Simulation summary

CuSO4 (copper sulfate) in No. 112, (101)-oriented surface, 7.9 Å thick layer
functional: r2SCAN meta-GGA
net magnetic moment μ: 0.17 μB per atom

Ti2Ni2Au in P4/mbm
functional: r2SCAN meta-GGA
K_0: 179 GPa